Computed values

* Na2NpMoO6 (P21/c): r2SCAN+U unit cell volume 249.8 Å³, number of formula units Z 2
* V3Te4 (C2/m, No. 12): PET-OMat-S (machine-learned potential) (remark: doubtful: it relaxed to a cell whose proportions differ from the given one's by over 8%) volume of the conventional unit cell (14 atoms) 337.3 Å³